We ran DFT-r2SCAN on Sc4ON3 [Pm-3m] and found that its Sc 3d partial density of states at the Fermi level per eV per Sc atom is 0.28, its O 2p partial density of states at the Fermi level per eV per O atom is 0.029 and its N 2p partial density of states at the Fermi level per eV per N atom is 0.044.
When the (11-20) surface plane of rhombohedral Sr4IrO6 [R-3c] (top layer 2 Sr, then 2 O) is calculated with DFT-r2SCAN, the specific surface energy is 0.90 J m-2.
When trigonal nickel diselenide [P-3m1] is calculated with r2SCAN+rVV10, the optical dielectric constant (real part, 633 nm) is -6.0 and the optical dielectric constant (imaginary part, 633 nm) is 24.
We ran DFT-PBEsol on rhombohedral Ta2Cr3Mn [R-3m] (on the lattice of Ta2V3Mn) and found that its lowest q = 0 optical phonon frequency ν_opt (minus sign if imaginary) is 124.9 1/cm.
We ran DFT-r2SCAN on tetragonal RbBaPaO4 [I4mm] and found that its effective mass of electrons is 36.00 m_0.
When cubic MgIr2 [Fd-3m] is calculated with MACE-MPA-0 (machine-learned potential), the K0 is 176 GPa.
When orthorhombic Y4GaAs5 [Imm2] is calculated with DFT-PBEsol, the elastic-constant Debye temperature TD is 110.5 K.
We ran r2SCAN+rVV10 on rhombohedral silver gallium ditelluride [R3m] and found that its L* is 58, its colour parameter a* is 0.00, its yellowness (b*) is -7 and its C* is 7.
We ran r2SCAN+rVV10 on orthorhombic BaCuInSe3 [Cmcm] and found that its Bader partial charge averaged over Ba sites is 1.43 e, its Bader partial charge averaged over Cu sites is 0.33 e, its Bader partial charge averaged over In sites is 1.26 e and its Bader partial charge averaged over Se sites is -1.01 e.
We ran DFT-r2SCAN on tetragonal CaCu5In [I-4m2] and found that its Cu 3d PDOS per atom integrated over occupied states is 9.8, its EF-referenced center of mass of the occupied Cu 3d partial DOS is -3.02 eV, its In 5s PDOS per atom integrated over occupied states is 1.4, its EF-referenced center of mass of the occupied In 5s partial DOS is -6.50 eV, its In 5p PDOS per atom integrated over occupied states is 3.0 and its EF-referenced center of mass of the occupied In 5p partial DOS is -3.44 eV.
We ran HSE06+BSE on CsInI2 [C2/c] and found that its EB of the lowest-lying direct exciton is 0.637 eV.
We ran r2SCAN+rVV10 on Sr6Te3Se2S [C2/m] and found that its dω/dP of the highest-frequency phonon is 7.1 cm-1/GPa, its −∂ln ν/∂ln V for the topmost phonon mode is 1.55, its lowest mode Grüneisen parameter γi, excluding modes below 50 cm-1 is -0.2 and its bulk modulus is 42 GPa.
When cubic HfRhNiSn [F-43m] is calculated with HISS, the theoretical Eg is 0.00 eV.
We ran DFT-r2SCAN on orthorhombic Sc3ZrFe [Pnma] and found that its ρλ along the worst axis is 63.1 ×10⁻¹⁶ Ω m².
We ran DFT-r2SCAN on monoclinic sodium dititanate [C2/m] and found that its lowest q = 0 optical phonon frequency ν_opt (minus sign if imaginary) is -53.13 1/cm, its ⟨ε∞⟩ is 3.442 and its orientationally averaged refractive index in the long-wavelength limit is 1.855.
When tetragonal NaCa2Ga2N2F [I4/mmm] is calculated with a learned potential, harmonic, on a structure that the potential relaxed and DFT didn't, the MLIP-predicted lowest ω_opt(Γ) (< 0 if imaginary) is 92 1/cm, the highest Γ-point phonon frequency without LO-TO splitting (machine-learning potential) is 702 1/cm, the MLIP-predicted frequency of the softest cell-doubling mode (negative for an unstable mode) is 51 1/cm, the largest imaginary phonon frequency from a machine-learning potential (given as negative, 0 if none) is 0 1/cm, the phonon ω_max (MLIP) is 705 1/cm and the average phonon frequency from a machine-learning interatomic potential is 254 1/cm.